Computed values

| Formula | Space group | Theory | Remark | Magnetic moment [μB/formula unit] |
|---|---|---|---|---|
| Tl3SbS3 | R3m | DFT-r2SCAN | - | 0.00 |
| Ba2CaB2N4 | P2_1/c | r2SCAN+rVV10 | - | 0.00 |
| rock-salt CoO | - | WC | other calculations of this phase find no net moment | 2.59 |
| Li2NiAlO4 | P2/c | r2SCAN+U | - | 0.00 |
| Tl2CoPt3Se6 | P-3m1 | DFT-r2SCAN | - | 0.00 |
| NaMnAs | P4/nmm | DFT (LDA) | not the ground state | 1.68 |
| Fe4PtNi3 | Cmmm | DFT-PBEsol | another spin order may be lower | 12.97 |
| Li2ReBr6 | R-3 | r2SCAN+rVV10 | - | 0.00 |
| CsYZnTe3 | Cmcm | DFT-PBE | - | 0.00 |
| SrPt3Zn2 | P6/mmm | DFT-r2SCAN | - | 0.00 |
| Zr2MnGe2 | P4/mbm | DFT-r2SCAN | - | 2.81 |
| K2Co3(SO4)3(OH)2·2H2O | Cmc21 | r2SCAN+U | - | 3.0 |
| Ta2O3(TeO3)2 | P2_1/c | r2SCAN+rVV10 | - | 0.00 |
| SrAuBi | P63mc | r2SCAN+rVV10 | - | 0.00 |
| Cu3In3Ga2P2S6 | P-42c | r2SCAN+rVV10 | - | 0.00 |
| LiSrSCl | P4/mmm | DFT-r2SCAN | - | 0.00 |
| chalcopyrite MnGeP2 | - | DFT-PBE | in its own antiferromagnetic order | 0.00 |
| HgGaCl4 | P-1 | PBE+D3 | - | 0.00 |
| fcc PdH | - | DFT-PBEsol | - | 0.00 |
| TlPu(CO3)2 | C2/c | DFT-r2SCAN | - | 0.00 |
| Cu2Ni2CoO5 | C2/m | r2SCAN+U | - | 0.00 |
| Bi4Au2O9 | P-42_1c | r2SCAN+rVV10 | - | 0.00 |
| NbMnPt4Al2 | P4/mmm | DFT-PBEsol | not the ground state | 0.00 |
| GdPd3 | Pm-3m | B3LYP | - | 7.1 |
| C15 LaRh2 | Fd-3m | DFT-PBEsol | - | 0.00 |
| Co3Cd2 | P4/mmm | DFT-r2SCAN | another spin order may be lower | 5.20 |
| HfTi3Mn3Ir | Pmmm | HISS | doubtful: the cells may be in different spin or electronic states, so their differences needn't come from the stated change; another spin order may be lower | 1.65 |
| AgCdAlTe3 | Cm | HSE06+D3 | - | 0.00 |
| RuCo2Ni2Al5 | Amm2 | DFT-PBEsol | - | 0.19 |
| CaLuAgTe3 | Imm2 | DFT-r2SCAN | - | 0.00 |
| Eu4Sb2O | I4/mmm | DFT-r2SCAN | - | 28.0 |
| LiMgNi2Ti8N12 | C2/m | DFT-r2SCAN | the magnetic order is undecided | 1.34 |